Formula, Symmetry, Theory, Remark, Result
Cu2CdO4, I41/a, HSE06 with spin–orbit coupling, -, undoped Seebeck coefficient α at 900 K (scattering rate ∝ DOS) -925 uV/K
InAsS3, Cmc21, r2SCAN with spin–orbit coupling, "The undoped crystal's own electrons and holes change the coefficient by 10 μV/K or more up to 10¹⁸ per cm³ at 900 K, and the second set's often at heavier doping and lower temperature too. Those values hang on the gap, and on giving electrons and holes the same relaxation time. r2SCAN usually makes a gap too narrow. HSE06 gives these bands a gap of 1.48 eV", undoped Seebeck coefficient α at 600 K (scattering rate ∝ DOS) -794 uV/K; undoped Seebeck coefficient α at 900 K (scattering rate ∝ DOS) -532 uV/K
BeSnAsP, Cc, r2SCAN with spin–orbit coupling, "The undoped crystal's own electrons and holes change the coefficient by 10 μV/K or more up to 10¹⁸ per cm³ at 900 K, and the second set's often at heavier doping and lower temperature too. Those values hang on the gap, and on giving electrons and holes the same relaxation time. r2SCAN usually makes a gap too narrow. HSE06 gives these bands a gap of 1.34 eV", undoped Seebeck coefficient α at 600 K (scattering rate ∝ DOS) 283 uV/K; undoped Seebeck coefficient α at 900 K (scattering rate ∝ DOS) 138 uV/K
CrB-type strontium monogermanide, -, r2SCAN with spin–orbit coupling, "The undoped crystal's own electrons and holes change the coefficient by 10 μV/K or more up to 10²¹ per cm³ at 300 K, up to 10²¹ at 600 K and up to 10²¹ at 900 K, and the second set's often at heavier doping and lower temperature too. Those values, of which some even have their sign reversed, hang on the overlap, and on giving electrons and holes the same relaxation time. r2SCAN can close a real gap", undoped Seebeck coefficient α at 300 K (scattering rate ∝ DOS) 8 uV/K; undoped Seebeck coefficient α at 600 K (scattering rate ∝ DOS) 15 uV/K; undoped Seebeck coefficient α at 900 K (scattering rate ∝ DOS) 19 uV/K
B1 lanthanum phosphide, -, r2SCAN with spin–orbit coupling, "The undoped crystal's own electrons and holes change the coefficient by 10 μV/K or more up to 10¹⁹ per cm³ at 300 K, up to 10²⁰ at 600 K and up to 10²⁰ at 900 K, and the second set's often at heavier doping and lower temperature too. Those values, of which some even have their sign reversed, hang on the gap, and on giving electrons and holes the same relaxation time. r2SCAN usually makes a gap too narrow. HSE06 gives these bands a gap of 0.07 eV", undoped Seebeck coefficient α at 300 K (scattering rate ∝ DOS) -140 uV/K; undoped Seebeck coefficient α at 600 K (scattering rate ∝ DOS) -110 uV/K; undoped Seebeck coefficient α at 900 K (scattering rate ∝ DOS) -98 uV/K
Ag2ZnGeTe4, I-4, r2SCAN with spin–orbit coupling, "The undoped crystal's own electrons and holes change the coefficient by 10 μV/K or more up to 10¹⁹ per cm³ at 600 K and up to 10¹⁹ at 900 K, and the second set's often at heavier doping and lower temperature too. Those values, of which some even have their sign reversed, hang on the gap, and on giving electrons and holes the same relaxation time. r2SCAN usually makes a gap too narrow. HSE06 gives these bands a gap of 0.72 eV", undoped Seebeck coefficient α at 300 K (scattering rate ∝ DOS) -426 uV/K; undoped Seebeck coefficient α at 600 K (scattering rate ∝ DOS) -190 uV/K; undoped Seebeck coefficient α at 900 K (scattering rate ∝ DOS) -106 uV/K
half-Heusler HfRhSb, -, r2SCAN with spin–orbit coupling, "The undoped crystal's own electrons and holes change the coefficient by 10 μV/K or more up to 10¹⁸ per cm³ at 900 K, and the second set's often at heavier doping and lower temperature too. Those values hang on the gap, and on giving electrons and holes the same relaxation time. HSE06 gives these bands a gap of 1.44 eV", undoped Seebeck coefficient α at 600 K (scattering rate ∝ DOS) 774 uV/K; undoped Seebeck coefficient α at 900 K (scattering rate ∝ DOS) 502 uV/K
Sc2Ir5SiB2, P4/mbm, r2SCAN with spin–orbit coupling, "The undoped crystal's own electrons and holes change the coefficient by 10 μV/K or more up to 10²¹ per cm³ at 300 K, up to 10²¹ at 600 K and up to 10²¹ at 900 K, and the second set's often at heavier doping and lower temperature too. Those values, of which some even have their sign reversed, hang on the overlap, and on giving electrons and holes the same relaxation time. r2SCAN can close a real gap. HSE06 gives these bands no gap", undoped Seebeck coefficient α at 300 K (scattering rate ∝ DOS) -25 uV/K; undoped Seebeck coefficient α at 600 K (scattering rate ∝ DOS) -45 uV/K; undoped Seebeck coefficient α at 900 K (scattering rate ∝ DOS) -58 uV/K
CaAuAs, P63/mmc, r2SCAN with spin–orbit coupling, "The undoped crystal's own electrons and holes change the coefficient by 10 μV/K or more up to 10²⁰ per cm³ at 300 K, up to 10²⁰ at 600 K and up to 10²⁰ at 900 K, and the second set's often at heavier doping and lower temperature too. Those values hang on the overlap, and on giving electrons and holes the same relaxation time. r2SCAN can close a real gap", undoped Seebeck coefficient α at 300 K (scattering rate ∝ DOS) 10 uV/K; undoped Seebeck coefficient α at 600 K (scattering rate ∝ DOS) 3 uV/K; undoped Seebeck coefficient α at 900 K (scattering rate ∝ DOS) 3 uV/K
SrPo, Fm-3m, r2SCAN with spin–orbit coupling, -, undoped Seebeck coefficient α at 600 K (scattering rate ∝ DOS) 231 uV/K; undoped Seebeck coefficient α at 900 K (scattering rate ∝ DOS) 117 uV/K
MgHgSe2, Cm, HSE06 with spin–orbit coupling, -, undoped Seebeck coefficient α at 900 K (scattering rate ∝ DOS) -797 uV/K
Sr2Cu2S3, C2/m, HSE06 with spin–orbit coupling, -, undoped Seebeck coefficient α at 900 K (scattering rate ∝ DOS) -830 uV/K
Ca3TeSe2, P-3m1, r2SCAN with spin–orbit coupling, -, undoped Seebeck coefficient α at 900 K (scattering rate ∝ DOS) -81 uV/K
ZnC4N2H4I2, P21/m, r2SCAN with spin–orbit coupling, -, undoped Seebeck coefficient α at 900 K (scattering rate ∝ DOS) -228 uV/K
Sr3Al2Ge2, Immm, r2SCAN with spin–orbit coupling, "The undoped crystal's own electrons and holes change the coefficient by 10 μV/K or more up to 10²¹ per cm³ at 300 K, up to 10²¹ at 600 K and up to 10²¹ at 900 K, and the second set's often at heavier doping and lower temperature too. Those values, of which some even have their sign reversed, hang on the overlap, and on giving electrons and holes the same relaxation time. r2SCAN can close a real gap. HSE06 gives these bands no gap", undoped Seebeck coefficient α at 300 K (scattering rate ∝ DOS) -15 uV/K; undoped Seebeck coefficient α at 600 K (scattering rate ∝ DOS) -12 uV/K; undoped Seebeck coefficient α at 900 K (scattering rate ∝ DOS) -7 uV/K
stibnite Sb2S3, Pnma, HSE06 with spin–orbit coupling, -, undoped Seebeck coefficient α at 900 K (scattering rate ∝ DOS) -573 uV/K
Ag2CdSnTe3S, Cm, HSE06 with spin–orbit coupling, -, undoped Seebeck coefficient α at 300 K (scattering rate ∝ DOS) -907 uV/K; undoped Seebeck coefficient α at 600 K (scattering rate ∝ DOS) -481 uV/K; undoped Seebeck coefficient α at 900 K (scattering rate ∝ DOS) -320 uV/K
In2SiS3, P-1, HSE06 with spin–orbit coupling, -, undoped Seebeck coefficient α at 600 K (scattering rate ∝ DOS) 347 uV/K; undoped Seebeck coefficient α at 900 K (scattering rate ∝ DOS) 293 uV/K
BaMg2P2, P-3m1, r2SCAN with spin–orbit coupling, -, undoped Seebeck coefficient α at 900 K (scattering rate ∝ DOS) -494 uV/K
CuGaTeS, Cc, r2SCAN with spin–orbit coupling, "The undoped crystal's own electrons and holes change the coefficient by 10 μV/K or more up to 10¹⁸ per cm³ at 900 K, and the second set's often at heavier doping and lower temperature too. Those values hang on the gap, and on giving electrons and holes the same relaxation time. r2SCAN usually makes a gap too narrow. HSE06 gives these bands a gap of 1.55 eV", undoped Seebeck coefficient α at 600 K (scattering rate ∝ DOS) -745 uV/K; undoped Seebeck coefficient α at 900 K (scattering rate ∝ DOS) -494 uV/K
Pt3Ge, I4/mcm, r2SCAN with spin–orbit coupling, "The undoped crystal's own electrons and holes change the coefficient by 10 μV/K or more up to 10²¹ per cm³ at 300 K, up to 10²¹ at 600 K and up to 10²¹ at 900 K, and the second set's often at heavier doping and lower temperature too. Those values hang on the overlap, and on giving electrons and holes the same relaxation time. HSE06 gives these bands no gap", undoped Seebeck coefficient α at 300 K (scattering rate ∝ DOS) -40 uV/K; undoped Seebeck coefficient α at 600 K (scattering rate ∝ DOS) -44 uV/K; undoped Seebeck coefficient α at 900 K (scattering rate ∝ DOS) -40 uV/K
PdSi3P2, P1, HSE06 with spin–orbit coupling, -, undoped Seebeck coefficient α at 300 K (scattering rate ∝ DOS) -469 uV/K; undoped Seebeck coefficient α at 600 K (scattering rate ∝ DOS) -291 uV/K; undoped Seebeck coefficient α at 900 K (scattering rate ∝ DOS) -215 uV/K
IrSbAs, P21/c, r2SCAN with spin–orbit coupling, "The undoped crystal's own electrons and holes change the coefficient by 10 μV/K or more up to 10¹⁸ per cm³ at 900 K, and the second set's often at heavier doping and lower temperature too. Those values hang on the gap, and on giving electrons and holes the same relaxation time. r2SCAN usually makes a gap too narrow. HSE06 gives these bands a gap of 1.22 eV", undoped Seebeck coefficient α at 600 K (scattering rate ∝ DOS) -174 uV/K; undoped Seebeck coefficient α at 900 K (scattering rate ∝ DOS) 17 uV/K
SnO, Pca21, r2SCAN with spin–orbit coupling, -, undoped Seebeck coefficient α at 900 K (scattering rate ∝ DOS) -384 uV/K
AgCuCdSiS4, I-4, r2SCAN with spin–orbit coupling, "The undoped crystal's own electrons and holes change the coefficient by 10 μV/K or more up to 10¹⁸ per cm³ at 900 K, and the second set's often at heavier doping and lower temperature too. Those values hang on the gap, and on giving electrons and holes the same relaxation time. r2SCAN usually makes a gap too narrow. HSE06 gives these bands a gap of 2.10 eV", undoped Seebeck coefficient α at 900 K (scattering rate ∝ DOS) -664 uV/K
AlSiSe, R-3m, r2SCAN with spin–orbit coupling, -, undoped Seebeck coefficient α at 900 K (scattering rate ∝ DOS) 262 uV/K
SrAg2F8, I422, r2SCAN with spin–orbit coupling, -, undoped Seebeck coefficient α at 900 K (scattering rate ∝ DOS) 565 uV/K
Sc2Rh5SiB2, P4/mbm, HSE06 with spin–orbit coupling, -, undoped Seebeck coefficient α at 300 K (scattering rate ∝ DOS) -11 uV/K; undoped Seebeck coefficient α at 600 K (scattering rate ∝ DOS) -18 uV/K; undoped Seebeck coefficient α at 900 K (scattering rate ∝ DOS) -23 uV/K
LaAg2BiO2Se2, P4mm, HSE06 with spin–orbit coupling, -, undoped Seebeck coefficient α at 600 K (scattering rate ∝ DOS) -750 uV/K; undoped Seebeck coefficient α at 900 K (scattering rate ∝ DOS) -489 uV/K
TiMo2Se4S2, P3m1, HSE06 with spin–orbit coupling, -, undoped Seebeck coefficient α at 300 K (scattering rate ∝ DOS) 125 uV/K; undoped Seebeck coefficient α at 600 K (scattering rate ∝ DOS) 106 uV/K; undoped Seebeck coefficient α at 900 K (scattering rate ∝ DOS) 90 uV/K
Ag2MgSnS4, P-42m, r2SCAN with spin–orbit coupling, "The undoped crystal's own electrons and holes change the coefficient by 10 μV/K or more up to 10¹⁹ per cm³ at 900 K, and the second set's often at heavier doping and lower temperature too. Those values hang on the gap, and on giving electrons and holes the same relaxation time. r2SCAN usually makes a gap too narrow. HSE06 gives these bands a gap of 1.58 eV", undoped Seebeck coefficient α at 600 K (scattering rate ∝ DOS) -754 uV/K; undoped Seebeck coefficient α at 900 K (scattering rate ∝ DOS) -495 uV/K
SrTeS2, C2/c, r2SCAN with spin–orbit coupling, "The undoped crystal's own electrons and holes change the coefficient by 10 μV/K or more up to 10¹⁹ per cm³ at 900 K, and the second set's often at heavier doping and lower temperature too. Those values, of which some even have their sign reversed, hang on the gap, and on giving electrons and holes the same relaxation time. r2SCAN usually makes a gap too narrow. HSE06 gives these bands a gap of 1.45 eV", undoped Seebeck coefficient α at 600 K (scattering rate ∝ DOS) -762 uV/K; undoped Seebeck coefficient α at 900 K (scattering rate ∝ DOS) -512 uV/K